Simulation summary

Cl in C2/m was studied in r²SCAN+D3(BJ), where its relative energy vs. the I-43m polymorph equals -100.5 meV/atom.